Computed values

Calculations on CuHfMnSe$_{4}$ (No. 74) with r²SCAN with spin–orbit coupling yield a theoretical (BH)_max of 18 kJ/m³ and a spin contribution to the magnetization of 0.30 T.